[TM] stannite CdCu₂GeSe₄, Sn_Cu, 1-in-8 replacement (remark: doubtful: it includes the strain energy of another functional's geometry): ΔE_sub = 1.5 eV
[rev-vdW-DF2] Mo₃VGe₅Si₃ [Pm], Sn_Ge (site 1 of 5), 1-in-10 replacement (remark: doubtful: it includes the strain energy of another functional's geometry): ΔE_sub = 0.9 eV